Simulation summary

alpha-quartz-type iron phosphate by r2SCAN+U → Curie-Weiss temperature θ_CW -80 K; vs expt.: Curie-Weiss temperature -60 K (trigonal)
Rb2NiPd2O6 (C2/m) by r2SCAN+U → Curie-Weiss temperature θ_CW -4.2 K
C14H22CoN4O12 (P-1) by r2SCAN+rVV10 → Curie-Weiss temperature θ_CW -0.98 K
Li3FeIrO5 (P-1) by r2SCAN+U → Curie-Weiss temperature θ_CW 38 K
EuMnOS (P63mc) by r2SCAN+U → Curie-Weiss temperature θ_CW -259 K
BaY2CoO5 (Pnma) by r2SCAN+U → Curie-Weiss temperature θ_CW -3.8 K
V2CoSi (Ama2) by DFT-r2SCAN → Curie-Weiss temperature θ_CW 117 K
sodium hexachlorotitanate(III) (P21/c) by r2SCAN+U → Curie-Weiss temperature θ_CW 0.77 K
Au2TcBr6 (C2/c) by r2SCAN+rVV10 → Curie-Weiss temperature θ_CW -1.9 K
Cr2VMoO6 (R3) by DFT-r2SCAN → Curie-Weiss temperature θ_CW -419 K
FeHBr4 (Cc) by r2SCAN+U+rVV10 → Curie-Weiss temperature θ_CW -47 K